Hf2Bi (I4/mmm) / PET-OMat-S (machine-learned potential) / unit cell volume 288.0 Å³ / number of formula units Z 4 / volume per atom 24.00 Å³
CaCd2S3 (C2/m) / WC / unit cell volume (24 atoms) 496.5 Å³
Ra2AsI (R-3m) / r2SCAN+D3(BJ) / unit cell volume (hexagonal axes) 543.4 Å³ / number of atoms in the cell 12
HfAuAl (F-43m) / PBEsol0 / unit cell volume (Z = 4) 236.7 Å³ / volume per atom 19.73 Å³
Rh2TiIn (C2/m) / GGA-PBEsol / unit cell volume 245.0 Å³ / number of formula units Z 4
Ni7PtCu (Fmm2) / EAM (force field) / unit cell volume 401.2 Å³ / number of atoms in the cell 36
Hf5IrGa2 (I4/mmm) / MS-B86bl / unit cell volume 294.3 Å³ / number of atoms in the cell 16
Bi4Sb (I4/mmm) / PBE+D3 / unit cell volume (10 atoms) 304.9 Å³
Gd2Nb2O7 (Fd-3m) / r2SCANh / unit cell volume 1122 Å³ / number of atoms in the cell 88
Ir4As4Se3S (R3) / PET-OMAD-S (machine-learned potential) / unit cell volume (hexagonal axes, 36 atoms) 617.5 Å³
MgCdCl4 (C2/m) / PBE+D3(BJ) / unit cell volume 281.5 Å³ / number of formula units Z 2
LaBiO2Br2 (P4mm) / r2SCAN meta-GGA / unit cell volume (Z = 1) 130.3 Å³ / volume per atom 21.71 Å³
C3H4I2O2 (P21/c) / HSE06+D3 / unit cell volume 746.0 Å³ / number of atoms in the cell 44 / volume per atom 16.95 Å³
Rh2O3 (R-3m) / r2SCAN meta-GGA / unit cell volume (hexagonal axes, 15 atoms) 166.5 Å³ / volume per atom 11.10 Å³
GaBr2I (P63/mmc) / PET-OMat-S (machine-learned potential) / unit cell volume 341.4 Å³ / number of formula units Z 2 / volume per atom 42.67 Å³
Ir / DFT-LDA / unit cell volume (4 atoms) 55.03 Å³
cubic Rb2SnBr6 / GGA-PBE / unit cell volume (36 atoms) 1342 Å³
Ba2PtAuZn6 (Fm-3m) / r2SCAN meta-GGA / unit cell volume (40 atoms) 952.4 Å³
CsYCr2O6 (P4/mmm) / PET-OMat-S (machine-learned potential) / unit cell volume 120.6 Å³ / number of atoms in the cell 10
Sn3PbS4 (Pm-3m) / MACE-MPA-0 (machine-learned potential) / unit cell volume 205.1 Å³ / number of formula units Z 1 / volume per atom 25.64 Å³
K3BrI2 (P-3m1) / GGA-PBEsol / unit cell volume 242.2 Å³ / number of formula units Z 1 / volume per atom 40.36 Å³
Cd3N2 (C2/m) / GGA-PBEsol / unit cell volume 445.5 Å³ / number of atoms in the cell 30
SbTe3 (Cmcm) / rVV10 / unit cell volume 535.4 Å³ / number of atoms in the cell 16
SiGe (Cm) / GGA-PBE / unit cell volume 367.8 Å³ / number of formula units Z 8